Formula; Space group; Functional; Remark; Result
NbV5Mo2; I4/mmm; r2SCAN; -; theoretical density 7.74 g/cm³
a-SiO2–ZnO (60 mol% SiO2, 40 mol% ZnO); -; r2SCAN+rVV10; a learned potential made the glass; "density (d) 3.231 g/cm³; Young modulus 67.731 GPa; average number of nearest neighbors per cation 4.035; avg. bond length 1.768 Å; formation energy per atom -2.518 eV per atom"
amorphous Sn37In31Si23Hf9 oxide; -; r2SCAN+rVV10; a learned potential made the glass; mass per unit volume 6.02 g/cm³
CsSc2Te4; P2/m; r2SCAN; -; "theoretical density 4.45 g/cm³; formation energy ΔE_cp relative to the most competing phases 56 meV/atom; crystal binding energy relative to isolated atoms 3.87 eV per atom; DOS at the Fermi level 0.27 per eV per atom"
La3Ni2Ge2; Immm; r2SCAN; -; "theoretical density 6.81 g/cm³; formation energy ΔE_cp relative to the most competing phases 38 meV/atom; crystal binding energy relative to isolated atoms 4.81 eV per atom; DOS at the Fermi level 0.81 per eV per atom"
Sr2PtZn3; Fmmm; r2SCAN; -; "theoretical density 6.50 g/cm³; formation energy ΔE_cp relative to the most competing phases 22 meV/atom; crystal binding energy relative to isolated atoms 2.77 eV per atom; DOS at the Fermi level 0.45 per eV per atom"
BiScO4; Cmmm; r2SCAN+rVV10; -; "theoretical density 6.89 g/cm³; formation energy ΔE_cp relative to the most competing phases 20 meV/atom; crystal binding energy relative to isolated atoms 5.23 eV per atom"
Ba3MgO4; Pmmm; r2SCAN; -; "theoretical density 5.59 g/cm³; formation energy ΔE_cp relative to the most competing phases 144 meV/atom; crystal binding energy relative to isolated atoms 5.07 eV per atom"
Sb4Te2S; R-3m; HSE06; -; "theoretical density 5.85 g/cm³; formation energy ΔE_cp relative to the most competing phases 21 meV/atom"
Mg4SSe3; Amm2; HSE06; -; "theoretical density 2.991 g/cm³; mean nearest-neighbor separation 2.518 Å; a 4.159 Å; cell length b 8.320 Å; c 11.75 Å; average distance from Se to its 4 nearest neighbors 2.567 Å"
HgSn8; Pmm2; r2SCAN+rVV10; -; "theoretical density 6.35 g/cm³; formation energy ΔE_cp relative to the most competing phases 62 meV/atom; crystal binding energy relative to isolated atoms 3.10 eV per atom"
Lu2CBi; P6_3/mmc; r2SCAN; -; "theoretical density 11.34 g/cm³; formation energy ΔE_cp relative to the most competing phases -34 meV/atom; crystal binding energy relative to isolated atoms 5.39 eV per atom; DOS at the Fermi level 0.23 per eV per atom"